Simulation summary

When orthorhombic BaCaYAlPo5 in Cmc21 is calculated with DFT (r2SCAN), the magnetic moment per formula unit is 0.00 μB.
We ran DFT (r2SCAN) on triclinic Fe4Ni3 in P-1 and found that its total spin moment per formula unit is 13.4 μB.
We ran optB86b-vdW on TaMoTe in P4/nmm and found that its magnetic moment per formula unit is 0.00 μB.
We ran r2SCAN+D3 on La3EuO4Cl4 in P4mm and found that its net moment is 6.0 μB/formula unit.
When rhombohedral BaHgF4 in R-3m is calculated with DFT (r2SCAN), the total magnetic moment is 0.00 μB/formula unit.
When rhombohedral NiPt(BO3)2 in R-3 is calculated with r2SCAN+U, the total magnetic moment is 2.0 μB/formula unit.
We ran DFT (r2SCAN) on Zr9C2N4 in P-3c1 and found that its magnetic moment is 0.57 μB/formula unit.
We ran r2SCAN+rVV10 on orthorhombic K2CuP in Cmcm and found that its total spin moment is 0.00 μB per formula unit.